Calculated properties

Crystal	Symmetry	Case	Method	Remark	Result
MgTe2O5	Pbcn, No. 60	Li on the Mg site (LiMg), at the chemical potential limit most favorable to the defect	r2SCAN with HSE06 band edges	-	energy of formation for net charge 0 with the electron chemical potential at the VBM 1.36 eV; energy of formation for net charge -1 with the electron chemical potential at the VBM 1.41 eV
Cu3AsS4	I-42m, No. 121	missing Cu atom (VCu), 2a (0, 0, 0), allowed μi giving the lowest defect ΔHf	r2SCAN with HSE06 band edges	-	energy of formation for net charge 0 with the electron chemical potential at the VBM 0.52 eV; energy of formation for net charge -1 with the electron chemical potential at the VBM 0.55 eV
Ca2SnO4	Pbam	interstitial Ca, in the growth that favours it most	r2SCAN with HSE06 band edges	further charges may be stable	energy of formation for net charge +2 with the electron chemical potential at the VBM -2.01 eV; energy of formation for net charge +1 with the electron chemical potential at the VBM 1.84 eV; energy of formation for net charge 0 with the electron chemical potential at the VBM 4.86 eV
Ba2TeSe2	I4/mmm, No. 139	N on the Se site (NSe), at the chemical potential limit most favorable to the defect	r2SCAN+rVV10 with HSE06 band edges	-	energy of formation for net charge +1 with the electron chemical potential at the VBM 3.90 eV; energy of formation for net charge 0 with the electron chemical potential at the VBM 4.11 eV; energy of formation for net charge -1 with the electron chemical potential at the VBM 4.80 eV
lead zirconium titanium oxide (Pb3ZrTi2O9)	Cm, No. 8	Tl on the Pb site (TlPb), 2a (0.33, 0, 0.33), allowed μi giving the lowest defect ΔHf	r2SCAN with HSE06 band edges	further charges may be stable	energy of formation for net charge +1 with the electron chemical potential at the VBM 0.50 eV; energy of formation for net charge -1 with the electron chemical potential at the VBM 1.65 eV
strontium gallium oxide (Sr3Ga4O9)	P-1, No. 2	Si on the Ga site (SiGa), 2i site at (0.25, 0.75, 0.44), under the growth conditions most favorable for the defect	r2SCAN with HSE06 band edges	-	energy of formation for net charge +1 with the electron chemical potential at the VBM -2.89 eV; energy of formation for net charge 0 with the electron chemical potential at the VBM 1.69 eV
GeSi3O8	P3221	O vacancy, site 6c at 0.21 0.64 0.8, in the growth that favours it most	r2SCAN with HSE06 band edges	further charges may be stable	energy of formation for net charge +2 with the electron chemical potential at the VBM -2.88 eV; energy of formation for net charge +1 with the electron chemical potential at the VBM 0.97 eV; energy of formation for net charge 0 with the electron chemical potential at the VBM 2.89 eV
ordered Cd0.5Zn0.5Te	Cm, No. 8	Te-on-Cd antisite defect (TeCd), 2a (0.24, 0, 0.74), allowed μi giving the lowest defect ΔHf	r2SCAN+rVV10 with HSE06 band edges	further charges may be stable	energy of formation for net charge +2 with the electron chemical potential at the VBM 0.86 eV; energy of formation for net charge +1 with the electron chemical potential at the VBM 0.91 eV; energy of formation for net charge 0 with the electron chemical potential at the VBM 1.32 eV; energy of formation for net charge -1 with the electron chemical potential at the VBM 2.74 eV; energy of formation for net charge -2 with the electron chemical potential at the VBM 4.13 eV
Pr2O2Te	I4/mmm	Cl on O's site, in the growth that favours it most	r2SCAN with HSE06 band edges	-	energy of formation for net charge +1 with the electron chemical potential at the VBM 0.06 eV; energy of formation for net charge 0 with the electron chemical potential at the VBM 2.34 eV
MgAg2SiSe3S	Cm, No. 8	missing S atom (VS), at the chemical potential limit most favorable to the defect	r2SCAN with HSE06 band edges	-	energy of formation for net charge +2 with the electron chemical potential at the VBM 0.79 eV; energy of formation for net charge +1 with the electron chemical potential at the VBM 1.61 eV; energy of formation for net charge 0 with the electron chemical potential at the VBM 1.59 eV; energy of formation for net charge -1 with the electron chemical potential at the VBM 3.18 eV; energy of formation for net charge -2 with the electron chemical potential at the VBM 5.28 eV
calcium tungsten oxide (Ca3WO6)	R-3, No. 148	Sm on the Ca site (SmCa), at the chemical potential limit most favorable to the defect	r2SCAN with HSE06 band edges	further charges may be stable	energy of formation for net charge +1 with the electron chemical potential at the VBM -3.41 eV; energy of formation for net charge 0 with the electron chemical potential at the VBM 0.35 eV
ordered Mg0.4Zn0.6Se0.2S0.8	I-4m2, No. 119	missing S atom (VS), Wyckoff position 4f (0, 0.5, 0.05), growth conditions most favorable for the defect	r2SCAN with HSE06 band edges	further charges may be stable	energy of formation for net charge +2 with the electron chemical potential at the VBM -1.72 eV; energy of formation for net charge +1 with the electron chemical potential at the VBM 0.58 eV; energy of formation for net charge 0 with the electron chemical potential at the VBM 2.20 eV; energy of formation for net charge -1 with the electron chemical potential at the VBM 5.37 eV; energy of formation for net charge -2 with the electron chemical potential at the VBM 8.51 eV